First-principles data

Compound; Case; Functional; Remark; Change in n-type Schottky barrier height (doped − undoped) [eV]
Be in place of Ga at the interface of Pt(001) on GaAs(001); 1.56×10¹⁴ per cm²; DFT (r2SCAN); "a nearly equal site gives another shift; a lone dopant may differ; an idealized interface; this method failed its lab check on Si and Ge"; -0.04